Ruddlesden-Popper Sr₃Fe₂O₇; DFT (PBEsol); ρ(300 K): 45.0 μΩ-cm
Ti4GeN3 (P63/mmc); DFT (r2SCAN); ρ(300 K): 32.4 μΩ-cm
YNiAg (Cmcm), on the lattice of YPtAg; DFT (r2SCAN); ρ(300 K): 25.7 μΩ-cm
hexagonal Ti₄C₂SbAs (P6̄m2); DFT (PBEsol); ρ(300 K): 29.8 μΩ-cm